Simulation summary

Within r2SCAN+rVV10 shifted to the HSE06 gap, Cu(NH$_3$)$_5$F$_2$·NH$_3$ [P2$_1$, no. 4] is found to have a refractive index in the long-wavelength limit of 1.52, an ion-clamped dielectric constant of 2.31, an index of refraction n for 589 nm light of 1.53, a long-wavelength birefringence of 0.012, a birefringence at 589 nm of 0.013 and a V-number of 57.

LiTl$_2$PaTe$_4$ [P2/m, no. 10] was studied in r2SCAN+rVV10 shifted to the HSE06 gap, where its refractive index in the long-wavelength limit equals 3.12, its ion-clamped dielectric constant equals 9.73, its index of refraction n for 589 nm light equals 3.87, its long-wavelength birefringence equals 0.385, its birefringence at 589 nm equals 0.542 and its direct absorption onset at α = 1 μm⁻¹ equals 1.60 eV.

Within r2SCAN+rVV10 shifted to the HSE06 gap, C24H32N10O10Zn [P-1] is found to have a refractive index in the long-wavelength limit of 1.75, an ion-clamped dielectric constant of 3.07, an index of refraction n for 589 nm light of 1.80, a long-wavelength birefringence of 0.432, a birefringence at 589 nm of 0.507 and a V-number of 18.

Within r2SCAN shifted to the HSE06 gap, TlF3 [Im-3] is found to have a refractive index in the long-wavelength limit of 1.59, an ion-clamped dielectric constant of 2.54, an index of refraction n for 589 nm light of 1.62, a V-number of 27, a direct absorption onset at α = 1 μm⁻¹ of 4.37 eV and a theoretical energy difference ΔE (absorption onset minus band gap) of 1.08 eV.

RbScTe$_2$ [P6$_3$/mmc, no. 194] was studied in r2SCAN+rVV10 shifted to the HSE06 gap, where its refractive index in the long-wavelength limit equals 2.61, its ion-clamped dielectric constant equals 6.81, its index of refraction n for 589 nm light equals 3.12, its long-wavelength birefringence equals 0.219, its birefringence at 589 nm equals 0.559 and its direct absorption onset at α = 1 μm⁻¹ equals 2.28 eV.

Within r2SCAN shifted to the HSE06 gap, Pb$_4$AlSb$_3$O$_{13}$ [R3m, no. 160] is found to have a refractive index in the long-wavelength limit of 2.20, an ion-clamped dielectric constant of 4.84, an index of refraction n for 589 nm light of 2.29, a long-wavelength birefringence of 0.025, a birefringence at 589 nm of 0.022 and a direct absorption onset at α = 1 μm⁻¹ of 3.07 eV.

Within r2SCAN+rVV10 shifted to the HSE06 gap, K2ZnSiTe4 [I-42m] is found to have a refractive index in the long-wavelength limit of 2.57, an ion-clamped dielectric constant of 6.58, an index of refraction n for 589 nm light of 2.86, a long-wavelength birefringence of 0.285, a birefringence at 589 nm of 0.355 and a direct absorption onset at α = 1 μm⁻¹ of 2.39 eV.

Hg$_2$In$_2$ZrCl$_6$ [C2/m, no. 12] was studied in r2SCAN+rVV10 shifted to the HSE06 gap, where its refractive index in the long-wavelength limit equals 2.48, its ion-clamped dielectric constant equals 6.13, its index of refraction n for 589 nm light equals 3.16, its long-wavelength birefringence equals 0.528, its birefringence at 589 nm equals 1.584 and its direct absorption onset at α = 1 μm⁻¹ equals 1.66 eV.